{"compound": "Ta2Si", "space_group": "I4/mcm", "method": "DFT-PBEsol", "lowest zone-center optical phonon frequency (negative if imaginary) [cm⁻¹]": 109.7, "directionally averaged linear coefficient of thermal expansion (CTE) at 300 K [ppm/K]": 5.625, "Grüneisen constant γ at 300 K": 1.619, "molar heat capacity at constant pressure and 300 K [J/(mol K)]": 68.67, "S(298.15 K) [J/(mol K)]": 89.28, "lab value": "standard entropy 105.44 J/(mol K) (298 K)"}
{"compound": "LiZnPtSn", "space_group": "F-43m, No. 216", "method": "PET-OMAD-S (machine-learned potential)", "lowest zone-center optical phonon frequency (negative if imaginary) [cm⁻¹]": 123.5, "directionally averaged linear coefficient of thermal expansion (CTE) at 300 K [ppm/K]": 16.46, "Grüneisen constant γ at 300 K": 2.111, "molar heat capacity at constant pressure and 300 K [J/(mol K)]": 95.84, "S(298.15 K) [J/(mol K)]": 145.88}
{"compound": "ordered Ge0.125Si0.875", "space_group": "Pmm2, No. 25", "method": "PET-OMAD-S (machine-learned potential)", "lowest zone-center optical phonon frequency (negative if imaginary) [cm⁻¹]": 100.0, "directionally averaged linear coefficient of thermal expansion (CTE) at 300 K [ppm/K]": 2.367, "Grüneisen constant γ at 300 K": 0.362, "molar heat capacity at constant pressure and 300 K [J/(mol K)]": 20.49, "S(298.15 K) [J/(mol K)]": 21.65}
{"compound": "MgSiO3 (magnesium metasilicate)", "space_group": "R3c, No. 161", "method": "DFT-r2SCAN", "lowest zone-center optical phonon frequency (negative if imaginary) [cm⁻¹]": 288.1, "directionally averaged linear coefficient of thermal expansion (CTE) at 300 K [ppm/K]": 5.460, "Grüneisen constant γ at 300 K": 1.266, "molar heat capacity at constant pressure and 300 K [J/(mol K)]": 79.90, "S(298.15 K) [J/(mol K)]": 52.90, "lab value": "MgSiO3 (enstatite, Pbca): Grüneisen parameter 1.23 (300 K), heat capacity 82.1 J/(mol K) (298 K); MgSiO3 (phase not stated): linear thermal expansion coefficient 7.8 10⁻⁶/K (ceramic), standard entropy 16.2 cal/(mol K) (298 K)"}
{"compound": "WC-type niobium nitride (NbN)", "space_group": "P-6m2, No. 187", "method": "DFT-r2SCAN", "lowest zone-center optical phonon frequency (negative if imaginary) [cm⁻¹]": 520.6, "directionally averaged linear coefficient of thermal expansion (CTE) at 300 K [ppm/K]": 4.258, "CTE perpendicular to c at 300 K [ppm/K]": 4.441, "α_c at 300 K [ppm/K]": 3.894, "Grüneisen constant γ at 300 K": 1.515, "molar heat capacity at constant pressure and 300 K [J/(mol K)]": 36.76, "lab value": "NbN (cubic, Fm-3m): linear thermal expansion coefficient 10.1 10⁻⁶/K (293 to 1273 K); NbN (fcc, Fm-3m): linear thermal expansion coefficient 10.1 10⁻⁶/K; NbN (phase not stated): linear thermal expansion coefficient 10.1 10⁻⁶/K (293 to 543 K), heat capacity 38.99 J/(mol K) (298.15 K)"}
{"compound": "TiNbC2", "space_group": "P-6m2", "method": "DFT-PBEsol", "lowest zone-center optical phonon frequency (negative if imaginary) [cm⁻¹]": 285.3, "directionally averaged linear coefficient of thermal expansion (CTE) at 300 K [ppm/K]": 3.637, "CTE perpendicular to c at 300 K [ppm/K]": 2.804, "α_c at 300 K [ppm/K]": 5.304, "Grüneisen constant γ at 300 K": 1.045, "molar heat capacity at constant pressure and 300 K [J/(mol K)]": 71.64}
{"compound": "Pt2Al3", "space_group": "P-3m1", "method": "DFT-r2SCAN", "lowest zone-center optical phonon frequency (negative if imaginary) [cm⁻¹]": 113.2, "directionally averaged linear coefficient of thermal expansion (CTE) at 300 K [ppm/K]": 8.780, "Grüneisen constant γ at 300 K": 1.901, "molar heat capacity at constant pressure and 300 K [J/(mol K)]": 114.95, "S(298.15 K) [J/(mol K)]": 146.30}
{"compound": "InNiSn", "space_group": "F-43m, No. 216", "method": "DFT-r2SCAN", "lowest zone-center optical phonon frequency (negative if imaginary) [cm⁻¹]": 140.1, "directionally averaged linear coefficient of thermal expansion (CTE) at 300 K [ppm/K]": 14.02, "Grüneisen constant γ at 300 K": 1.970, "molar heat capacity at constant pressure and 300 K [J/(mol K)]": 74.61, "S(298.15 K) [J/(mol K)]": 114.57}
{"compound": "HfTi2N", "space_group": "Cmmm", "method": "PET-OMAD-S (machine-learned potential)", "lowest zone-center optical phonon frequency (negative if imaginary) [cm⁻¹]": 140.3, "directionally averaged linear coefficient of thermal expansion (CTE) at 300 K [ppm/K]": 8.459, "Grüneisen constant γ at 300 K": 1.392, "molar heat capacity at constant pressure and 300 K [J/(mol K)]": 84.72, "S(298.15 K) [J/(mol K)]": 98.52}
{"compound": "NbAl", "space_group": "Cmmm, No. 65", "method": "PET-OMAD-S (machine-learned potential)", "lowest zone-center optical phonon frequency (negative if imaginary) [cm⁻¹]": 200.1, "directionally averaged linear coefficient of thermal expansion (CTE) at 300 K [ppm/K]": 8.098, "Grüneisen constant γ at 300 K": 1.534, "molar heat capacity at constant pressure and 300 K [J/(mol K)]": 45.58, "S(298.15 K) [J/(mol K)]": 52.56}
{"compound": "CaAl2La", "space_group": "Fm-3m, No. 225", "method": "DFT-r2SCAN", "lowest zone-center optical phonon frequency (negative if imaginary) [cm⁻¹]": 154.2, "directionally averaged linear coefficient of thermal expansion (CTE) at 300 K [ppm/K]": 13.99, "Grüneisen constant γ at 300 K": 1.272, "molar heat capacity at constant pressure and 300 K [J/(mol K)]": 98.12, "S(298.15 K) [J/(mol K)]": 147.44}
{"compound": "In2Ga2P3As", "space_group": "Cmm2", "method": "DFT-PBEsol", "lowest zone-center optical phonon frequency (negative if imaginary) [cm⁻¹]": 60.77, "molar heat capacity at constant pressure and 300 K [J/(mol K)]": 181.44, "S(298.15 K) [J/(mol K)]": 250.40}